Computed values

We ran DFT (r2SCAN) on Fe7Si [I4/mmm] and found that its conventional cell volume (Z = 2) is 184.3 Å³. When orthorhombic ZrTaNbN3 [Imm2] is calculated with DFT-LDA, the conventional cell volume (12 atoms) is 128.9 Å³ and the volume per atom is 10.74 Å³. We ran PBE+D3 on Hg [P6/mmm] and found that its conventional cell volume is 83.62 Å³ and its number of atoms in the cell is 3. When Cd3Ga3Sb3SeS2 [Cm] is calculated with DFT (PBEsol) (remark: doubtful: it relaxed to a cell whose proportions differ from the given one's by over 8%), the conventional cell volume is 651.9 Å³ and the number of atoms in the cell is 24. When Sc2Sn [P63/mmc] is calculated with optB88-vdW, the conventional cell volume (Z = 2) is 134.1 Å³ and the volume per atom is 22.35 Å³. When orthorhombic ordered Hf0.5Ti0.5Ge2 [Amm2] is calculated with AM05, the conventional cell volume (12 atoms) is 200.5 Å³. When triclinic Al2O2(O2) [P-1] is calculated with DFT (r2SCAN), the conventional cell volume is 157.5 Å³ and the number of formula units Z is 3. When trigonal Au2PdInSb [P3m1] is calculated with r2SCAN+SOC, the conventional cell volume (Z = 1) is 107.8 Å³. We ran DFT-LDA on TaNb [Fd-3m] and found that its conventional cell volume is 274.0 Å³ and its number of formula units Z is 8. We ran DFT (PBEsol) on orthorhombic SrCo2Ge2 [Fmmm] and found that its conventional cell volume is 337.9 Å³ and its number of atoms in the cell is 20. When beta-Ti is calculated with EAM (force field), the conventional cell volume (2 atoms) is 35.67 Å³. When tetragonal Pt(NH3)4Cl2 [I4/mmm] is calculated with r2SCAN+rVV10, the conventional cell volume (76 atoms) is 840.6 Å³. When TiRuAuPt [Pmmm] is calculated with DFT (PBEsol), the conventional cell volume is 59.26 Å³ and the number of atoms in the cell is 4. We ran DFT (PBEsol) on SnSeTe [I212121] (remark: doubtful: it relaxed to a cell whose proportions differ from the given one's by over 8%) and found that its conventional cell volume (12 atoms) is 400.5 Å³ and its volume per atom is 33.38 Å³. We ran r2SCAN+rVV10 on monoclinic C10H4Br2N4S4 [P2_1/c] and found that its conventional cell volume is 709.4 Å³, its number of atoms in the cell is 48 and its volume per atom is 14.78 Å³. We ran r2SCAN+U+rVV10 on KNaMn2Cl6 [C2/c] and found that its conventional cell volume is 1122 Å³, its number of atoms in the cell is 40 and its volume per atom is 28.05 Å³. When tetragonal K2CrCl4F [P4/mmm] is calculated with r2SCAN+U, the conventional cell volume is 202.3 Å³ and the number of atoms in the cell is 8. We ran r2SCAN+rVV10 on monoclinic Mg3Sb2As4 [C2/m] and found that its conventional cell volume is 432.5 Å³, its number of atoms in the cell is 18 and its volume per atom is 24.03 Å³. When orthorhombic FeCo2 [Cmmm] is calculated with PET-OMat-S (machine-learned potential) (remark: not the ground state), the conventional cell volume is 67.16 Å³, the number of atoms in the cell is 6 and the volume per atom is 11.19 Å³. We ran PET-OMAD-S (machine-learned potential) on PtPd4Ag4 [I4/mmm] and found that its conventional cell volume (18 atoms) is 277.3 Å³. We ran DFT (r2SCAN) on orthorhombic La2Mg4IrAg [Amm2] and found that its conventional cell volume (16 atoms) is 384.5 Å³. We ran DFT (PBEsol) on AlScTa2O8 [P2] and found that its conventional cell volume is 130.0 Å³, its number of formula units Z is 1 and its volume per atom is 10.83 Å³. When cubic LiSr4B3N6 [Im-3m] is calculated with r2SCAN0, the conventional cell volume is 410.5 Å³, the number of atoms in the cell is 28 and the volume per atom is 14.66 Å³. We ran r2SCAN+D3(BJ) on monoclinic Sn3S4Se2 [C2/m] and found that its conventional cell volume (Z = 2) is 434.6 Å³. When orthorhombic AgTlMnTe2 [F222] is calculated with DFT (PBEsol), the conventional cell volume (Z = 4) is 533.1 Å³. We ran PET-OMat-S (machine-learned potential) on hexagonal Sc2Fe3Ga [P6_3/mmc] and found that its conventional cell volume (Z = 2) is 177.4 Å³ and its volume per atom is 14.78 Å³. We ran r2SCAN+rVV10 on trigonal Cs3LaSb2O6 [P-3m1] and found that its conventional cell volume (Z = 1) is 274.8 Å³. When α-PbO2-type MnF2 is calculated with r2SCAN+U, the conventional cell volume (Z = 4) is 154.7 Å³ and the volume per atom is 12.89 Å³. When L12 Fe3Ni [Pm-3m] is calculated with DFT (PBEsol) (remark: doubtful), the conventional cell volume is 43.39 Å³ and the number of formula units Z is 1. When tetragonal CoPtNi2 [P4mm] is calculated with DFT (PBEsol), the conventional cell volume (Z = 1) is 46.93 Å³ and the volume per atom is 11.73 Å³. When tetragonal ordered Mg2Sn0.25Si0.5Ge0.25 [I4/mmm] is calculated with DFT (PBE), the conventional cell volume (24 atoms) is 545.8 Å³. We ran PET-OMat-S (machine-learned potential) on trigonal Ti3MoSi2 [P-3m1] and found that its conventional cell volume (6 atoms) is 89.24 Å³.